HSE06 predicts that NaMgBO3 (No. 15) has a unit cell volume of 239.5 Å³ and a number of formula units Z of 4.
r2SCAN predicts that KBa3GeSe3 (I-43m) has a unit cell volume (Z = 8) of 2325 Å³.